DFT results

1. NaRhS2 in R-3m: BLYP (remark: doubtful: it includes the strain energy of another functional's geometry) formation energy per atom -0.83 eV/atom
2. ordered In₀.₆Al₀.₄P₀.₄Sb₀.₆ in #160: GGA-PBEsol formation energy per atom -0.13 eV/atom
3. Sn6Ge5C in P3m1: HSE06 hybrid DFT (remark: doubtful: it includes the strain energy of another functional's geometry) formation energy per atom 0.37 eV/atom
4. CeUPu₂N₄ in #10: r2SCAN meta-GGA formation energy per atom -1.62 eV/atom
5. ScMgRh in #107: r2SCAN meta-GGA formation energy per atom -0.62 eV/atom
6. NaPuSn₂Br₈ in #2: r2SCAN+rVV10 formation energy per atom -1.31 eV/atom
7. Y2Rh4IrB4 in Fmmm: r2SCAN meta-GGA formation energy per atom -0.81 eV/atom
8. YNiGe3 in Cmmm: RPBE formation energy per atom -0.55 eV/atom
9. TlHF₂ in #166: DFT-LDA formation energy per atom -1.81 eV/atom
10. La₃LuSc₂O₉ in #156: GGA-PBEsol formation energy per atom -3.44 eV/atom
11. SrRu₂Si₂ in #139: HSE06 hybrid DFT formation energy per atom -0.79 eV/atom
12. MgLaPd₂Ge₂ in #164: TM (remark: doubtful: it includes the strain energy of another functional's geometry) formation energy per atom -0.81 eV/atom
13. Y₅Ru₂Te₂ in #64: r2SCAN+rVV10 formation energy per atom -0.88 eV/atom
14. Ti₅FeCo₄ in #123: r2SCAN meta-GGA formation energy per atom -0.37 eV/atom
15. Ca₂Ni₃GaSi₄ in #115: r2SCAN meta-GGA formation energy per atom -0.58 eV/atom
16. Y3Au2Cd3 in P-62m: r2SCAN meta-GGA formation energy per atom -0.64 eV/atom